{"formula": "VSr₂BaF₈", "sg": "#10", "xc": "r2SCAN+U", "ΔE_f [eV atom⁻¹]": -3.85}
{"formula": "(210)-oriented KI surface", "sg": "#225", "xc": "r2SCAN meta-GGA", "surface formation energy [J/m2]": 0.17, "experiment": "KI (Fm-3m): surface energy = 0.139 J/m² ((001) face, extrapolated to 0 K, cleavage or contact angle)"}